Simulation summary

- GaAl3N4 [Pm]: DFT-r2SCAN cV(298 K) 0.601 J g⁻¹ K⁻¹
- LiVPO4 [Cmcm]: r²SCAN+U cV(298 K) 0.756 J g⁻¹ K⁻¹
- As6 Ba2 Cu7 O24 [P-1]: DFT-r2SCAN cV(298 K) 0.469 J g⁻¹ K⁻¹
- H7 La1 Mg2 [P41212]: DFT-r2SCAN cV(298 K) 0.580 J g⁻¹ K⁻¹
- Cs2 O2 Se2 U1 [C2/m]: r²SCAN+rVV10 cV(298 K) 0.228 J g⁻¹ K⁻¹
- Mg1 O8 P2 Sr1 V1 [P-1]: r²SCAN+U cV(298 K) 0.616 J g⁻¹ K⁻¹
- B1 Mg1 O3 Rb1 [P213]: DFT-r2SCAN cV(298 K) 0.618 J g⁻¹ K⁻¹
- As4 Ba1 Mg5 [P-3m1]: DFT-r2SCAN cV(298 K) 0.417 J g⁻¹ K⁻¹
- La1 O1 S1 [Cmce]: DFT-r2SCAN cV(298 K) 0.351 J g⁻¹ K⁻¹
- K1 Pr1 Te2 [R-3m]: r²SCAN+rVV10 cV(298 K) 0.225 J g⁻¹ K⁻¹
- I1 S8 Si2 Tb3 [C2/c]: DFT-r2SCAN cV(298 K) 0.335 J g⁻¹ K⁻¹
- O7 V2 Y2 [P-1]: r²SCAN+U cV(298 K) 0.533 J g⁻¹ K⁻¹
- cubic perovskite SrGeO3: DFT-r2SCAN cV(298 K) 0.475 J g⁻¹ K⁻¹
- LaO(NO3) [Pcca]: r²SCAN+rVV10 cV(298 K) 0.469 J g⁻¹ K⁻¹
- CuMnO2 [C2/m]: r²SCAN+U cV(298 K) 0.516 J g⁻¹ K⁻¹
- Sr5Ge2N6 [C2/c]: DFT-r2SCAN cV(298 K) 0.400 J g⁻¹ K⁻¹
- Hf1 N2 Sr1 [P4/nmm]: DFT-r2SCAN cV(298 K) 0.275 J g⁻¹ K⁻¹
- C7H6BFO3 [P-1]: r²SCAN+rVV10 cV(298 K) 1.07 J g⁻¹ K⁻¹
- H2 O13 Ti6 [C2/m]: DFT-r2SCAN cV(298 K) 0.731 J g⁻¹ K⁻¹
- S5 Sm2 Zr1 [Pnma]: DFT-r2SCAN cV(298 K) 0.330 J g⁻¹ K⁻¹
- Lu1 Rb1 Se2 [R-3m]: r²SCAN+rVV10 cV(298 K) 0.232 J g⁻¹ K⁻¹
- As1 Ho1 O4 [I41/amd]: DFT-r2SCAN cV(298 K) 0.361 J g⁻¹ K⁻¹
- Cd2 Cu1 Ga1 Se4 [I-42m]: r²SCAN+rVV10 cV(298 K) 0.283 J g⁻¹ K⁻¹
- HfZrSeS5 [Pm]: r²SCAN+rVV10 cV(298 K) 0.351 J g⁻¹ K⁻¹
- Gd2 O7 Si2 [P21/c]: DFT-r2SCAN cV(298 K) 0.395 J g⁻¹ K⁻¹
- Mn1 O3 Rb2 [Cmcm]: r²SCAN+U cV(298 K) 0.455 J g⁻¹ K⁻¹
- half-Heusler ThRhSb: r²SCAN+rVV10 cV(298 K) 0.159 J g⁻¹ K⁻¹
- Cu2 O2 S2 Sr2 Zn1 [I4/mmm]: DFT-r2SCAN cV(298 K) 0.440 J g⁻¹ K⁻¹
- Cs2Al2As2O7 [Imm2]: DFT-r2SCAN cV(298 K) 0.417 J g⁻¹ K⁻¹
- Er3 Ga1 Ni1 S7 [P63]: DFT-r2SCAN cV(298 K) 0.320 J g⁻¹ K⁻¹
- Bi1 Cs3 Se3 [P213]: r²SCAN+rVV10 cV(298 K) 0.203 J g⁻¹ K⁻¹
- Li4 O6 Pb1 Sn1 [C2]: DFT-r2SCAN cV(298 K) 0.534 J g⁻¹ K⁻¹